Computed values

DFT-r2SCAN gives MgNH (magnesium imide) (#175) a mean Bader atomic volume of magnesium of 5.5 Å^3, a mean Bader atomic volume of nitrogen of 22.1 Å^3 and a mean Bader atomic volume of hydrogen of 4.9 Å^3.
r²SCAN+rVV10 gives FrP15 (#2) a mean Bader atomic volume of francium of 43.9 Å^3 and a mean Bader atomic volume of phosphorus of 23.3 Å^3.
r²SCAN+U predicts that CuZnRhO4 (Imma) has a mean Bader atomic volume of copper of 9.1 Å^3, a mean Bader atomic volume of zinc of 10.8 Å^3, a mean Bader atomic volume of rhodium of 10.8 Å^3 and a mean Bader atomic volume of oxygen of 11.4 Å^3.
r²SCAN+U gives Na4AlCr3O8 (#166) a mean Bader atomic volume of sodium of 7.4 Å^3, a mean Bader atomic volume of aluminum of 3.3 Å^3, a mean Bader atomic volume of chromium of 7.8 Å^3 and a mean Bader atomic volume of oxygen of 12.9 Å^3.
DFT-r2SCAN gives NbCu (#63) a mean Bader atomic volume of niobium of 15.8 Å^3 and a mean Bader atomic volume of copper of 13.8 Å^3.
DFT-r2SCAN gives cubic titanium diphosphate (#205) a mean Bader atomic volume of titanium of 6.7 Å^3, a mean Bader atomic volume of phosphorus of 2.7 Å^3 and a mean Bader atomic volume of oxygen of 16.8 Å^3.
DFT-r2SCAN predicts that Zr2TiSi2 (#127) has a mean Bader atomic volume of zirconium of 15.6 Å^3, a mean Bader atomic volume of titanium of 13.7 Å^3 and a mean Bader atomic volume of silicon of 21.9 Å^3.
DFT-r2SCAN predicts that Gd3BiO4Cl4 (#38) has a mean Bader atomic volume of gadolinium of 15.1 Å^3, a mean Bader atomic volume of bismuth of 18.6 Å^3, a mean Bader atomic volume of oxygen of 12.0 Å^3 and a mean Bader atomic volume of chlorine of 25.7 Å^3.